First-principles data

ZrCoSi (Pnma), Si-site Ge, 25% Ge-doped | DFT (r2SCAN) | density of states within about 0.4 eV of the Fermi level 0.658 states/eV per atom
Mn₂Al₅ (R-3m), Mn-site Cr, 1 out of 8 | BLYP | density of states within about 0.4 eV of the Fermi level 0.508 states/eV per atom
B3AlN3As (Pm) | DFT-PBEsol | density of states within about 0.4 eV of the Fermi level 0.153 states/eV per atom | highest zone-centre vibration of the computed cell 1119 cm⁻¹
Y₂IrRh₃Ge₄ (C222), Ge-site Bi (next to 1 Ge and 4 Rh), 1 out of 12 | DFT (r2SCAN) | density of states within about 0.4 eV of the Fermi level 0.447 states/eV per atom
Ba2AgB2Se6 (C2/m) | DFT-PBEsol | density of states within about 0.4 eV of the Fermi level 0.203 states/eV per atom
Mo2IrNiSi2 (F-43m) | DFT-PBEsol | density of states within about 0.4 eV of the Fermi level 0.960 states/eV per atom
MnAu8Cu2 (C2/m), -1.5% biaxial strain in the (100) plane | HSEsol | density of states within about 0.4 eV of the Fermi level 0.233 states/eV per atom | spin polarisation near the Fermi level -3.48 % | largest spin moment on one atom 4.487 μB
MgZrAu₆ (C2/m), Zr-site Ta, 1 out of 4 | DFT (r2SCAN) | density of states within about 0.4 eV of the Fermi level 0.339 states/eV per atom
NbMoGe4 (C2/m), Re substituting for Mo, 1 in 6 | DFT-PBEsol | density of states within about 0.4 eV of the Fermi level 0.327 states/eV per atom
LaYAg₂ (Fm-3m) | mBEEF | density of states within about 0.4 eV of the Fermi level 0.749 states/eV per atom
HfTiAl2 (P4/mmm), neutral Al-on-Ti antisite, 32-atom cell | DFT-PBEsol | density of states within about 0.4 eV of the Fermi level 0.747 states/eV per atom
SrLaAu₄Sn₄ (P4/nmm), superlattice, 2/2 stacking | DFT-PBEsol | density of states within about 0.4 eV of the Fermi level 0.397 states/eV per atom